Calculated properties

LaHf₃N₅ (Cmcm) / r2SCANh / E_form -1.91 eV atom⁻¹